Calculated properties

NiPtH6 (No. 148)
functional: PBEsol+DMFT
electronic heat capacity coefficient γ: 3.104 mJ/(mol K²)

CePdH4 (Cmcm)
functional: r2SCAN
energy above hull: 0.0 meV/atom
cohesive energy: 3.43 eV/atom
states at Fermi level: 0.17 per eV per atom
unenhanced Sommerfeld coefficient: 2.40 mJ/(mol K²)
density: 6.72 g/cm³

Ti2V3Rh (No. 166), on the lattice of Hf2V3Rh
functional: PBEsol+DMFT
electronic heat capacity coefficient γ: 10.794 mJ/(mol K²)

Ni5PdAgBi (No. 38)
functional: PBEsol+DMFT
electronic heat capacity coefficient γ: 56.000 mJ/(mol K²)

Zr5Ni2Pt (No. 140)
functional: r2SCAN
energy above hull: 44 meV/atom
cohesive energy: 5.93 eV/atom
states at Fermi level: 1.09 per eV per atom
unenhanced Sommerfeld coefficient: 20.64 mJ/(mol K²)
density: 8.51 g/cm³
formation energy with spin-orbit coupling: -0.504 eV/atom

amorphous Si61B39 oxide
functional: r2SCAN+rVV10
remark: a learned potential made the glass
vibrational entropy at 300 K: 1.68 k_B per atom
zero-point energy: 114 meV/atom

CuHg2AlTe4 (No. 31)
functional: r2SCAN+rVV10
vibrational entropy (50 K): 82.4 J/(mol K)
vibrational entropy (100 K): 170.4 J/(mol K)
vibrational entropy (200 K): 288.8 J/(mol K)
vibrational entropy (298 K): 363.2 J/(mol K)
vibrational entropy (600 K): 500.0 J/(mol K)
vibrational entropy (1000 K): 601.6 J/(mol K)

BaPd2In2 (No. 139)
functional: r2SCAN
energy above hull: 41 meV/atom
cohesive energy: 3.66 eV/atom
states at Fermi level: 0.40 per eV per atom
unenhanced Sommerfeld coefficient: 4.70 mJ/(mol K²)
density: 7.58 g/cm³

Ca2Pt6SnB (R-3m)
functional: r2SCAN
energy above hull: 76 meV/atom
cohesive energy: 5.54 eV/atom
states at Fermi level: 0.22 per eV per atom
unenhanced Sommerfeld coefficient: 5.1 mJ/(mol K²)
density: 12.32 g/cm³
formation energy with spin-orbit coupling: -0.724 eV/atom

ZrCo4In (F-43m)
functional: r2SCAN
energy above hull: 37 meV/atom
cohesive energy: 4.66 eV/atom
states at Fermi level: 1.37 per eV per atom
unenhanced Sommerfeld coefficient: 19.44 mJ/(mol K²)
density: 8.75 g/cm³

Fe3Al2Si4 (No. 63)
functional: r2SCAN
heat capacity at constant pressure at 300 K: 191.7 J/(mol K)
specific heat at 300 K: 0.573 J/(g K)
electrons part of heat capacity: 1.8 J/(mol K)

Nb2Mn3Fe (No. 5)
functional: r2SCAN
cohesive energy: 4.55 eV/atom
states at Fermi level: 0.85 per eV per atom
unenhanced Sommerfeld coefficient: 12.00 mJ/(mol K²)
density: 7.91 g/cm³

Bi3FeO7 (No. 4)
functional: r2SCAN+U
isochoric heat capacity (50 K): 52 J/(mol K)
isochoric heat capacity (100 K): 112 J/(mol K)
isochoric heat capacity (200 K): 191 J/(mol K)
isochoric heat capacity (298 K): 228 J/(mol K)
isochoric heat capacity (600 K): 261 J/(mol K)
isochoric heat capacity (1000 K): 270 J/(mol K)

C15 HfCo2 (Fd-3m)
functional: PBEsol+DMFT
electronic heat capacity coefficient γ: 16.680 mJ/(mol K²)

Ba2Ge3Si (Fmmm)
functional: r2SCAN
energy above hull: 85 meV/atom
cohesive energy: 3.90 eV/atom
states at Fermi level: 0.37 per eV per atom
unenhanced Sommerfeld coefficient: 5.22 mJ/(mol K²)
density: 5.15 g/cm³

Nb6ZnBi2 (No. 189), on the lattice of Zr6ZnBi2
functional: PBEsol+DMFT
electronic heat capacity coefficient γ: 24.462 mJ/(mol K²)